According to DFT (r2SCAN), Li₂O₃Pt in C2/m, monoclinic has a hole effective mass mh* at 9° from the (100) normal of 2.8 m0, a hole effective mass along b of 4.7 m0 and an effective mass of holes at 9° to the c-axis of 6.3 m0.
According to DFT (r2SCAN), ScTa6C3S6 in C2/m has an interband ε2 at 3 eV of 9.6 and an interband ε2 at 5 eV of 9.1.